DFT results

The (101̄2) facet of trigonal ZrTi₂C₃ (space group P3̄m1) was studied in DFT-r2SCAN, where its work function Φ equals 4.35 eV. Within r2SCAN+rVV10, a chemically disordered alloy of Sr₃Si₀.₆₂₅Ge₀.₃₇₅O (space group Pnma) is found to have a ΔE_mix of 0.0 meV atom⁻¹, an alloy interaction parameter of 0.000 eV per shared site, a crystallographic density Dx of 4.24 g cm⁻³ and a V/V_Vegard − 1 of 0.0 %. triclinic MnRhVSe₄ (space group P1) was studied in DFT-r2SCAN, where its splitting between the top valence band and the next same-spin band equals 0.02 eV. Within DFT-r2SCAN, CaPdIn2 (space group Cmcm) is found to have a maximum ρλ over the transport axes of 20.9 ×10⁻¹⁶ Ω m². Within DFT-PBEsol, hexagonal YTaN₂ (space group P6₃/mmc) is found to have a softest optical mode frequency at q = 0 (negative if unstable) of 99.04 cm^-1. Within DFT-r2SCAN, Ba5Pt (space group Cm) is found to have a maximum ρλ over the transport axes of 163 ×10⁻¹⁶ Ω m². orthorhombic TiPdSi (space group Pnma) was studied in DFT-r2SCAN, where its crystallographic density Dx equals 6.87 g cm⁻³, its E_hull (compound itself excluded from the hull) equals -92 meV atom⁻¹, its cohesive energy equals 5.35 eV atom⁻¹ and its electronic DOS g(EF) equals 0.13 per eV per atom. rhombohedral CdSe (space group R3m) was studied in r2SCAN and r2SCAN+rVV10, where its n (E ⊥ c) equals 2.529 and its refractive index for light polarized along the c axis equals 2.539. Experimentally, CdSe (hexagonal, 6mm, P63mc) has a refractive index of 2.6607 (single crystal, at 800 nm, along c). Experimentally, CdSe (hexagonal, P63mc) has a refractive index of 2.452 (single crystal, at 3390 nm, in the basal plane). monoclinic CsSnF₂Br (space group Cm) was studied in PBEsol+D3(BJ), where its softest optical mode frequency at q = 0 (negative if unstable) equals 47.39 cm^-1. A Se-on-As substitution in hexagonal SrAs (space group P6̄2m) (site 4h at 1/3 2/3 0.21, in the growth that favours it most) was studied in r2SCAN+rVV10 with HSE06 band edges (remark: further charges may be stable), where its formation energy for EF in the middle of the band gap equals 0.81 eV. Within DFT-r2SCAN, monoclinic NaTlCdTe₂ (space group C2/m) is found to have a directionally averaged hole effective mass (harmonic mean) of 0.514 mₑ, a Voigt–Reuss–Hill shear modulus of 9.59 GPa, a VRH-averaged elastic modulus E of 24.93 GPa, a VRH Poisson's ratio of 0.300 and a polycrystalline P-wave velocity of 2.405 km/s. bulk Janus 3R-MoSeS was studied in DFT-r2SCAN (remark: signs depend on the cell's orientation), where its second-order nonlinear coefficient d33 equals -68.0 pm/V, its second-order nonlinear coefficient d31 equals -6.72 pm/V and its second-order nonlinear coefficient d22 equals -0.11 pm/V. Cu on Hf's site in monoclinic HfO2 (space group P21/c) was studied in DFT-HSE06, where its luminescence band width at 300 K for capture of a hole by the defect with charge -3 equals 0.71 eV. A missing S atom in 3R-MoS₂ (site 3a at 0 0 0.42, in the growth that favours it most) was studied in r2SCAN+rVV10 with HSE06 band edges, where its formation energy for EF in the middle of the band gap equals 1.64 eV. Within DFT-r2SCAN, tetragonal Zr₂FePtSb₂ (space group I4̄2d) (at 600 K) is found to have an ω at 50% κph accumulation (100 nm grains) of 71 cm^-1 and an ω at 90% κph accumulation (100 nm grains) of 178 cm^-1. orthorhombic Ti₂Co₃Al (space group Cmmm) was studied in DFT-r2SCAN, where its elastic modulus c11 equals 319 GPa, its elastic modulus c12 equals 90.7 GPa, its elastic modulus c13 equals 107 GPa, its elastic modulus c22 equals 318 GPa, its elastic modulus c23 equals 111 GPa and its elastic modulus c33 equals 294 GPa. Within r2SCAN+U, monoclinic CaV₄O₈ (space group C2/m) is found to have a theoretical lowest direct bandgap of 0.62 eV. tetragonal Ca₃Ga₂O₆ (space group I4/mmm) (+1% uniaxial strain along [100]) was studied in DFT-HSE06, where its theoretical band gap equals 3.26 eV. Within TM, monoclinic BaMgC₂N₄ (space group P2/m) (remark: doubtful: the cell and its end members may not have kept one structure) is found to have a ΔE_mix vs. R3̄m MgCN₂ and R3̄m BaCN₂ of 92.95 meV atom⁻¹. orthorhombic EuNpO₃ (space group Pnma) was studied in r2SCAN+U, where its magnetisation μ0M equals 1.49 T. tetragonal ordered Ba₀.₅Ca₀.₅Al₄ (space group P4/mmm) was studied in DFT-r2SCAN, where its formation energy equals -0.24 eV atom⁻¹. orthorhombic NiGe was studied in DFT-r2SCAN, where its signed spin polarisation of the current (majority +, minority −) equals 0.00 %, its smallest unscreened plasma frequency for any polarisation direction equals 4.77 eV, its largest principal plasma frequency equals 5.48 eV, its ρ × λ equals 13.5 10⁻¹⁶ Ω m², its ρλ along the best axis equals 11.9 10⁻¹⁶ Ω m² and its ρλ along the worst axis equals 16.6 10⁻¹⁶ Ω m². orthorhombic BaAu₂Ga₂ (space group Pnma) was studied in DFT-HSE06, where its theoretical band gap equals 0.00 eV. A Nd-on-Cd substitution in monoclinic Cu₂CdGeSeS₃ (space group Cm) was studied in DFT-HSE06 (remark: 4f levels left out), where its (+1/0) defect level above the top of the valence band equals 1.40 eV and its (+1/0) defect level below the bottom of the conduction band equals 0.01 eV. monoclinic TiTa₈W₂ (space group C2/m) was studied in DFT-r2SCAN, where its Ti 3d contribution to N(EF) in states per eV per Ti atom equals 1.50, its Ta 5d contribution to N(EF) in states per eV per Ta atom equals 0.87 and its W 5d contribution to N(EF) in states per eV per W atom equals 0.53. Within DFT-r2SCAN, Lu3GeSe2 (space group Immm) (on the lattice of Sc3GeSe2) is found to have a softest optical mode frequency at q = 0 (negative if unstable) of 77.52 cm^-1. Within DFT-r2SCAN, Mg4Ag2ZnGa2 (space group P-1) is found to have an occupation n_4p per Ga atom of 3.1 and a gallium 4p band centre (filled states only, Fermi level at zero) of -2.84 eV. the InGaAs (In content 43.75%)/MgSSe (Se content 37.5%) heterojunction, pseudomorphic on InP(110) was studied in HSE06 + spin-orbit coupling (remark: this method failed a lab check: barrier for electrons), where its conduction-band offset (MgS₀.₆₂₅Se₀.₃₇₅ minus In₀.₄₃₇₅Ga₀.₅₆₂₅As) equals 1.026 eV. Positive charge carriers (holes) in rocksalt BaTe was studied in r2SCAN + spin-orbit coupling, where its S at carrier concentration 1e+18 cm⁻³ and T = 300 K equals 485 uV/K, its S at carrier concentration 1e+19 cm⁻³ and T = 300 K equals 290 uV/K, its S at carrier concentration 1e+20 cm⁻³ and T = 300 K equals 120 uV/K and its S at carrier concentration 1e+21 cm⁻³ and T = 300 K equals 46 uV/K. Within r2SCAN+rVV10, RuSi(110) deposited on AlInP₂(112) [zincblende (110)] is found to have an ideal work of separation of 1.86 J/m^2, a closest atomic contact across the interface of 2.17 Å and an interface dipole Δ of 0.42 eV. ZrGe₂(021) deposited on GeSb₂Te₄(0001) was studied in r2SCAN+rVV10 (remark: this method failed a lab check: work of separation), where its ideal work of separation equals 0.444 J/m^2. NdOBr (space group P4/nmm) was studied in DFT-r2SCAN, where its dNN(Nd–O) equals 2.34 Å and its dNN(Nd–Br) equals 3.26 Å.